TlBr(110) (Pm-3m) covered by AgInS<sub>2</sub>(110) (I-42d) by r2SCAN+rVV10 with HSE06 band edges -> barrier height for holes going from the film to the substrate 0.46 eV